DFT results

[PBE+D3(BJ)] HfZrVTe6 (space group P3m1): cell volume = 241.0 Å³, number of formula units Z = 1